Ir2Zn2B [P4/mbm] was studied in r2SCAN meta-GGA, where its unit-cell volume equals 133.1 Å³ and its number of atoms in the cell equals 10.
tetragonal P4 Ta1 [#123] was studied in MACE-MPA-0 (machine-learned potential), where its unit-cell volume (5 atoms) equals 83.81 Å³.
Within DFT-LDA, tetragonal Fe2 O1 Se1 [#123] (remark: not the ground state) is found to have a unit-cell volume (Z = 1) of 49.30 Å³.
Within r²SCAN+rVV10, tetragonal Bi4 Ni1 Tb2 [#115] is found to have a unit-cell volume of 186.1 Å³ and a number of formula units Z of 1.
Within r²SCAN+rVV10, rhombohedral Lu1 Mg3 Rb1 Se5 [#160] is found to have a unit-cell volume (hexagonal axes, 60 atoms) of 1635 Å³.
Within GGA-PBE, Ti [P6/mmm] is found to have a unit-cell volume (3 atoms) of 51.46 Å³.
Within PET-MAD-S 1.6 (machine-learned potential), trigonal ordered Ga0.25Al0.75As0.5P0.5 [#156] is found to have a unit-cell volume (8 atoms) of 173.5 Å³.
Within r²SCAN+rVV10, Rb2CuAlSb2 [Pmmn] is found to have a unit-cell volume of 391.2 Å³ and a number of atoms in the cell of 12.